{"compound": "hexagonal CaFe3Si2", "space_group": "P6/mmm", "method": "r2SCAN", "magnetization M [μB per atom]": 0.0}
{"compound": "monoclinic CdMgSe2", "space_group": "Cm", "method": "r2SCAN+rVV10", "11 component of the elastic stiffness tensor in Voigt notation [GPa]": 75.0, "12 component of the elastic stiffness tensor in Voigt notation [GPa]": 39.4, "13 component of the elastic stiffness tensor in Voigt notation [GPa]": 42.0, "22 component of the elastic stiffness tensor in Voigt notation [GPa]": 73.8, "23 component of the elastic stiffness tensor in Voigt notation [GPa]": 43.1, "33 component of the elastic stiffness tensor in Voigt notation [GPa]": 70.5}
{"compound": "trigonal Ga4Pd2Pt2Sr3", "space_group": "P-3m1", "method": "r2SCAN", "L* value": 85, "CIE a*": -4, "CIE 1976 b* coordinate": 9, "CIELAB chroma C*": 9}
{"compound": "Nb3Te/4H-SiC(000-1) stack", "method": "r2SCAN", "specific interfacial energy [J/m²]": 1.72}
{"compound": "rhombohedral In3Sc3Se8Ti", "space_group": "R-3m", "method": "r2SCAN+rVV10", "shear modulus μ [GPa]": 28.2, "tensile modulus [GPa]": 68.4, "Poisson's ratio": 0.21, "density [g/cm^3]": 5.07, "modulus of hydrostatic compression [GPa]": 39.0, "Ranganathan–Ostoja-Starzewski anisotropy index": 0.58}
{"compound": "Ba2YReO6", "space_group": "Fm-3m", "method": "r2SCAN", "unscreened plasma energy of the conduction electrons [eV]": 1.84, "energy of the lowest plasmon mode [eV]": 0.92, "energy width of the transparent range above the plasmon [eV]": 2.52, "solar-weighted absorptance of an optically thick sample [%]": 83, "T_vis of a 10 nm film [%]": 96, "average interband ε₂ between 800 and 2500 nm": 0.13}
{"compound": "zinc blende GeSi", "system": "complex formed by Si-site Sb and H in an interstitial position, modeled as an ordered alloy", "method": "HSE06", "remark": "Sb_Si–H_i(0) can rearrange into a lower defect; Sb_Si–H_i can rearrange into a lower defect", "association energy for Fermi level in the middle of the gap (positive means attraction) [eV]": 0.44, "association energy for Fermi level at the conduction band minimum (positive means attraction) [eV]": 0.44, "association energy for neutral defects (positive means attraction) [eV]": 1.35}
{"compound": "orthorhombic Au2P4Sr", "space_group": "Fddd", "system": "p-type conduction", "method": "r2SCAN with spin–orbit coupling", "remark": "The undoped crystal's own electrons and holes change the coefficient by 10 μV/K or more up to 10¹⁸ per cm³ at 300 K, up to 10¹⁹ at 600 K and up to 10²⁰ at 900 K, and the second set's often at heavier doping and lower temperature too. Those values hang on the gap, and on giving electrons and holes the same relaxation time. r2SCAN usually makes a gap too narrow. HSE06 gives these bands a gap of 0.45 eV", "Seebeck coefficient α for a doping density of 1e+18/cm³ at 900 K [μV K⁻¹]": 66, "Seebeck coefficient α for a doping density of 1e+19/cm³ at 900 K [μV K⁻¹]": 90, "Seebeck coefficient α for a doping density of 1e+20/cm³ at 900 K [μV K⁻¹]": 173, "Seebeck coefficient α for a doping density of 1e+21/cm³ at 900 K [μV K⁻¹]": 49}
{"compound": "orthorhombic CaNi2Zn5", "space_group": "Immm", "method": "r2SCAN", "average volume per atom [Å^3/atom]": 16}
{"compound": "tetragonal AgAl3As2Se2", "space_group": "P-4m2", "system": "Al-site vacancy, Wyckoff 2f, x = 0.5, y = 0.5, z = 0.26, most favourable chemical potentials for this defect", "method": "r2SCAN with HSE06 band edges", "E_form (E_F at midgap) [eV]": 2.49}
{"compound": "tetragonal Cu2MgSnTe4", "space_group": "I-4", "system": "(103) surface, top layer Te, then Cu, from the bulk band edges", "method": "r2SCAN+rVV10", "CBM depth below vacuum [eV]": 5.0}
{"compound": "alluaudite-type In2Na3O12P3", "system": "(010) surface, top layer a half-occupied layer of Na2O4, then Na", "method": "r2SCAN", "surface energy γ [J/m²]": 0.9}
{"compound": "amorphous Si3N4", "system": "H on N's site, mean over sites, Fermi level at the valence band's top, against H2 molecules and N2 molecules", "method": "HSE06", "remark": "this method failed its lab check in oxides; a learned potential made the glass; a lower structure may be missing; the carrier often lies away from the defect", "formation energy for q = -1 [eV]": 6.69}
{"compound": "C12H16N2O4", "space_group": "P-1", "method": "r2SCAN+rVV10", "E(VB) − E(VB−1) [eV]": 0.08}
{"compound": "orthorhombic AsCoNb", "space_group": "Pnma", "system": "isolated Cu impurity", "method": "r2SCAN", "remark": "it replaces As", "E_sol at the solubility limit [eV]": 0.51, "ΔV [Å³ per solute atom]": -2.2}
{"compound": "hexagonal Hf3In3Mn2", "space_group": "P-62m", "method": "r2SCAN", "magnetization M [μB per atom]": 0.6}